Calculated properties

DFT-r2SCAN gives YIrBi (F-43m) a net magnetic moment of 0.00 μB per formula unit.

rVV10 predicts that VSnSe4 (P2/m) has a net magnetic moment of 0.00 μB per formula unit.

r2SCAN+rVV10 gives BaSb2O4 (P-1) a net magnetic moment of 0.00 μB per formula unit.

r2SCAN+rVV10 gives Er4SiTe3 (Cmmm) (remark: 4f moments left out) a net magnetic moment of 0.00 μB per formula unit.

DFT-PBEsol gives La2NiSnO6 (P4/mmm) (remark: another spin order may be lower) a net magnetic moment of 0.55 μB per formula unit.

vdW-DF2 predicts that RuPd8 (I4/mmm) has a net magnetic moment of 4.93 μB per formula unit.

DFT-PBEsol gives MnPd2Pt2Zn3 (Pmmm) (remark: another spin order may be lower) a net magnetic moment of 4.52 μB per formula unit.

DFT-HSE06 gives VMnS4 (P-1) (remark: another spin order may be lower) a net magnetic moment of 4.00 μB per formula unit.

r2SCAN+rVV10 gives K2InPuCl6 (P2_1/c) a net magnetic moment of 5.0 μB per formula unit.

DFT-HSE06 gives Nb5Fe4Au (P4/mmm) (remark: doubtful; another spin order may be lower) a net magnetic moment of 5.51 μB per formula unit.

r2SCAN+U gives MnPdCl6 (R-3) a net magnetic moment of 0.00 μB per formula unit.

DFT-r2SCAN gives Ta2Ni3Si Laves phase a net magnetic moment of 2.89 μB per formula unit.